Computed values

compound & space group & functional & lightness in the CIE L*a*b* color space & a* (CIELAB colour) & b* (CIELAB color) & C* value in CIELAB color space \\
\hline
Sr2NiAsO6 & Fm-3m & r2SCAN+U & 31 & -9 & -3 & 9 \\